Simulation summary

Q: What does r²SCAN give for SrTiGeO5 (space group P2_1/c, no. 14) (for T = 300 K)?
A: The lattice contribution to the thermal conductivity along a within one grain of size 100 nm is 3.4 W/m·K, the intragrain lattice thermal conductivity along b for a grain size of 100 nm is 2.9 W/m·K and the lattice thermal conductivity κL of an individual 100 nm crystallite along the c axis is 2.9 W/m·K.

Q: What does r2SCAN+U give for MgAlCrO4 (space group Imma) (at 300 K)?
A: The lattice contribution to the thermal conductivity along a within one grain of size 100 nm is 18 W/m·K, the intragrain lattice thermal conductivity along b for a grain size of 100 nm is 19 W/m·K and the lattice thermal conductivity κL of an individual 100 nm crystallite along the c axis is 18 W/m·K.

Q: What does r²SCAN give for BaHf4(PO4)6 (space group R-3, no. 148) (for T = 300 K)?
A: The lattice thermal conductivity κL of an individual 100 nm crystallite along the c axis is 1.0 W/m·K.

Q: What does r²SCAN give for BaPdV2O8 (space group P-3) (at 600 K)?
A: The lattice contribution to the thermal conductivity along a within one grain of size 100 nm is 1.6 W/m·K, the intragrain lattice thermal conductivity along b for a grain size of 100 nm is 1.6 W/m·K and the lattice thermal conductivity κL of an individual 100 nm crystallite along the c axis is 1.1 W/m·K.

Q: What does r2SCAN+rVV10 give for TlAgThSe3 (space group Cmcm) (at 300 K)?
A: The lattice contribution to the thermal conductivity along a within one grain of size 100 nm is 0.73 W/m·K, the intragrain lattice thermal conductivity along b for a grain size of 100 nm is 0.22 W/m·K and the lattice thermal conductivity κL of an individual 100 nm crystallite along the c axis is 0.60 W/m·K.

Task: estimate the r²SCAN result for Sr5Ga6O14 (space group P21/c) (at 600 K).
Answer: lattice contribution to the thermal conductivity along a within one grain of size 100 nm 1.1 W/m·K, intragrain lattice thermal conductivity along b for a grain size of 100 nm 1.1 W/m·K and lattice thermal conductivity κL of an individual 100 nm crystallite along the c axis 0.84 W/m·K

Task: estimate the r²SCAN result for Ba3SrRhO6 (space group R-3c) (at 300 K).
Answer: lattice contribution to the thermal conductivity along a within one grain of size 100 nm 2.3 W/m·K, intragrain lattice thermal conductivity along b for a grain size of 100 nm 2.3 W/m·K and lattice thermal conductivity κL of an individual 100 nm crystallite along the c axis 3.6 W/m·K

Q: What does r²SCAN give for Nd3RuO7 (space group Amm2, no. 38) (for T = 300 K)?
A: The lattice contribution to the thermal conductivity along a within one grain of size 100 nm is 2.1 W/m·K, the intragrain lattice thermal conductivity along b for a grain size of 100 nm is 1.3 W/m·K and the lattice thermal conductivity κL of an individual 100 nm crystallite along the c axis is 1.2 W/m·K.